| crystal | space group | functional | total spin moment [μB/formula unit] |
|---|---|---|---|
| GaSrS3 | Pbca, orthorhombic | r2SCAN+rVV10 | 0.00 |